Simulation summary

MgCdSn₂P₄ (magnesium cadmium tin phosphide) in I4̄ by PET-OMAD-S (machine-learned potential) → unit cell volume 398.7 Å³, number of formula units Z 2